Calculations on Rb2AgU2S6 (C2/m, No. 12) with r2SCAN+rVV10 yield a net magnetization of 0.3 Bohr magnetons per atom.